Calculated properties

Calculations on Zn2SiO4 (space group R-3) with DFT (r2SCAN) yield a mean linear thermal expansion (1000 K) of 2.5 ppm/K and a mean linear thermal expansion (1300 K) of 2.7 ppm/K.
Calculations on Hf3Ti3Al2 (space group Pmm2, No. 25) (superlattice, 1/1 stacking) with DFT (r2SCAN) yield a volume of 18.6 Å³/atom.
Calculations on RaBi2Mo4O16 (space group C2/c, No. 15) with r²SCAN+rVV10 yield a shear modulus of 28 GPa and a Young's modulus of 72 GPa.
Calculations on U(P2S6)2 (space group I41/a, No. 88) with r²SCAN+rVV10 yield a field gradient Vzz (P) of -3.34 ×10²¹ V/m² and a field gradient's asymmetry (P) of 0.60.
Calculations on the In0.125Ga0.875As0.1875Sb0.8125–GaSb heterointerface, pseudomorphic on GaSb(110) with HSE06 + SOC yield an electron barrier from the first layer into the second of 0.324 eV, a hole barrier from the first layer into the second of -0.062 eV, a calculated first layer's gap of 0.331 eV and a calculated second layer's gap of 0.593 eV.
With DFT (r2SCAN), we obtain for Co4GeN (space group C2/c, No. 15) an electrons per atom (filled shells, Co 3d) of 7.8, a band centre from the Fermi level (filled shells, Co 3d) of -2.30 eV, an electrons per atom (filled shells, Ge 4s) of 1.4, a band centre from the Fermi level (filled shells, Ge 4s) of -10.10 eV, an electrons per atom (filled shells, Ge 4p) of 3.1 and a band centre from the Fermi level (filled shells, Ge 4p) of -4.81 eV.
With DFT (r2SCAN), we obtain for HoBe13 (space group Fm-3c, No. 226) a reflectance (450 nm) of 43 %, a reflectance (550 nm) of 49 %, a reflectance (633 nm) of 48 % and a reflectance (650 nm) of 48 %.
With DFT (r2SCAN), we obtain for Gd2AsN (space group P4/mmm, No. 123) a volume of 20.8 Å³/atom.
Calculations on CaCmV2O6 (space group Pc, No. 7) with r²SCAN+U yield an energy above hull of 0.0 meV/atom, a density of 7.16 g/cm³, a net moment of 4 μB per formula unit and a formation energy with spin-orbit coupling of -3.044 eV/atom.
Calculations on Ba2CaCl6 (space group Immm, No. 71) with r²SCAN+rVV10 yield a hole mass (along b) of 1.1 m_e, a hole mass (along a) of 1.9 m_e and a hole mass (along c) of 2.1 m_e.
With DFT (r2SCAN), we obtain for Cu3AuMg6 (space group Amm2, No. 38) a density of 5.209 g/cm³, a mean distance to the nearest neighbour of 2.712 Å, a lattice constant a of 4.492 Å, a lattice constant b of 4.492 Å, a lattice constant c of 16.86 Å and a mean distance from the Mg site to its 12 nearest neighbours of 2.966 Å.
Calculations on CaY3Al8 (space group R3m, No. 160) ((0001)-plane biaxial strain: -3%, cell clamped out of plane) with DFT (r2SCAN) yield a mean distance to the nearest neighbour of 2.864 Å, a shortest distance from Al to its first shell of neighbours of 2.696 Å and a longest distance from Al to its first shell of neighbours of 2.770 Å.
Calculations on Ta33Zn7 (space group P21/m) with DFT (r2SCAN) yield a volume of 17.4 Å³/atom.
Calculations on Zn2PbO4 (space group Cmmm, No. 65) with MACE-MPA-0 (machine-learned potential) yield a lowest optical phonon at the zone centre (negative if imaginary) of 41.72 cm⁻¹.
With PET-OMat-S (machine-learned potential), we obtain for Nb6TaZn (space group I4/mmm, No. 139) a lowest optical phonon at the zone centre (negative if imaginary) of 84.02 cm⁻¹.
Calculations on GeSb4Te4 (space group P-3m1, No. 164) with r²SCAN+rVV10 yield an elastic constant (C11) of 88.6 GPa, an elastic constant (C12) of 21.9 GPa, an elastic constant (C13) of 24.8 GPa, an elastic constant (C33) of 37.8 GPa, an elastic constant (C44) of 34.2 GPa and an elastic constant (C14) of 17.7 GPa.
With r²SCAN+rVV10, we obtain for Ti-terminated Mn5Si3-structured Ti5Si3(0001) with a CuZn(110) overlayer a work of separation of 3.47 J/m², a work of adhesion (at most twice the metal's surface energy) of 3.23 J/m², a contact angle of 0 degrees and a spacing of 0.94 Å.
Calculations on HgIn2ZrBr6 (space group R3) with r²SCAN+rVV10 yield an electrons per atom (filled shells, Hg 5d) of 10, a band centre from the valence band top (filled shells, Hg 5d) of -4.87 eV, an electrons per atom (filled shells, In 5s) of 1.9, a band centre from the valence band top (filled shells, In 5s) of -2.42 eV, an electrons per atom (filled shells, In 5p) of 0.9 and an electrons per atom (filled shells, Zr 4d) of 2.5.
Calculations on Sr3PdPt8 (space group R-3m) with DFT (r2SCAN) yield a volume of 19.3 Å³/atom.
Calculations on In4Sb3P (space group Pmm2, No. 25) with hybrid DFT (HSE06) yield a calculated least direct gap of 0.25 eV and a calculated band gap with spin-orbit coupling of 0.07 eV.
With r²SCAN + SOC, we obtain for CsNaHfSe3 (space group Cmcm, No. 63) a r2SCAN gap with the coupling of 1.96 eV.
Calculations on Si on Ge's site in type-II clathrate Ge (space group Fd-3m) (site 8a at 0.12 0.12 0.12, in the growth that favours it most) with r²SCAN with HSE06 band edges yield a formation energy with Fermi level in mid gap of 0.03 eV.
Calculations on NaPtRhO4 (space group Imma, No. 74) with DFT (r2SCAN) yield a mean Bader basin volume (Na) of 9.0 Å³, a mean Bader basin volume (Pt) of 13.6 Å³, a mean Bader basin volume (Rh) of 12.8 Å³ and a mean Bader basin volume (O) of 12.7 Å³.
With r²SCAN+rVV10, we obtain for spinel MgAl2Se4 a net magnetic moment of 0.00 μB/atom.